First-principles data

NiCoRhO4 in P4122, at 300 K / r2SCAN+U / cubic anharmonic force as a percentage of the harmonic force at classical thermal displacements: 17 / percent of heat-carrying phonon scattering due to four-phonon processes: 3 / percentage contribution of tunneling to thermal conductivity: 2
NaH2PO4·2H2O in P2_12_12_1 / r2SCAN / ε_∞: 2.16 / ε_ionic: 2.92 / n: 1.47 / birefringence Δn: 0.045 / sub-bandgap reflectance: 0.036 / α_e: 8.83 Å³ per formula unit [measured: refractive index 1.4629 (single value)]
Ti5As3 in P63/mcm, neutral Ti vacancy (5-fold site), 32-atom cell, Ti-rich / r2SCAN / formation energy E_f: 1.33 eV
BaAl(BO3)F2 in P6_3/m, electrons in the conduction band / r2SCAN with spin–orbit coupling / maximum PF/τ at 300 K with a Seebeck coefficient of at least 100 μV/K in magnitude: 2.8 ×10¹⁰ W/(m K² s)
BiNiSe in P2_13 / r2SCAN / α_V/3 at 1000 K: 13.2 ppm/°C / α_V/3 at 1300 K: 13.3 ppm/°C
Ba2GaTiSe5 in Cmc2_1 / r2SCAN+rVV10 / magnetic moment per atom: 0.00 μB per atom
Y2Zr8O19 in P-4m2, (001) surface plane, outermost layer O, subsurface Zr, O and O, from the bulk band edges / HSE06 / surface electron affinity: 4.72 eV
Ba2AgPaS5 in Cmc21 / r2SCAN+rVV10 / distance to the convex hull: 8 meV per atom / cohesive energy per atom: 5.19 eV per atom / crystal density: 5.41 g/cm3 / formation energy E_f calculated with spin–orbit coupling (SOC): -1.875 eV per atom
Fr2TlGaF6 in Fm-3m / r2SCAN / cell volume per atom: 19.7 Å3/atom
CaLa2F8 in C2/m / r2SCAN (remark: without LO-TO splitting) / maximum zone-center phonon frequency (no LO-TO splitting): 423 cm-1
Pd8Ga2S in C2/m / r2SCAN / lightness (L*): 77 / a*: 0.00 / CIELAB b* (+ yellow, − blue): 3 / CIELAB chroma C*: 3
Ca2NiZn in R3m / r2SCAN+rVV10 / imaginary part of the dielectric constant due to interband transitions at 3 eV: 4.5 / imaginary part of the dielectric constant due to interband transitions at 5 eV: 2.2
ScIrSn in F-43m / r2SCAN / average DOS within approximately ±0.2 eV of the Fermi level: 1.067 states/eV per atom / mean Fermi velocity ⟨v_F⟩: 3.523 10⁵ m/s / shear modulus (VRH average): 39.83 GPa / E_Hill: 108.2 GPa / C11: 192.2 GPa / C12: 94.60 GPa
Pt4ZnCuAl2 in Cmmm / HSE06 / softest optical mode frequency at q = 0 (negative if unstable): 34.94 cm-1
FeNi (001) (P4/mmm)/Ag2BaSnS4 (001) (I222) Schottky contact / r2SCAN+rVV10 with HSE06 band edges (remark: this method failed a lab check: a barrier's change between two metals on one substrate) / n-type Schottky barrier height: 1.01 eV / p-type Schottky barrier height: 0.31 eV
Ni3O4 in Cmmm / r2SCAN+U / shear modulus: 88.6 GPa / Young's modulus of elasticity: 225 GPa / Poisson coefficient: 0.27 / crystal density: 5.75 g/cm3 / K: 163 GPa / universal elastic anisotropy index: 0.20